Calculated properties

Compound; Symmetry; Case; Functional; Remark; Donor level below the CBM [eV]; Ionization energy of the deepest defect level, measured from the nearer band edge [eV]
1T-titanium disulfide; P-3m1; interstitial carbon (C_i); a hydrogen-like model (on r2SCAN+rVV10's band mass); a hydrogen-like estimate; 0.00; 0.04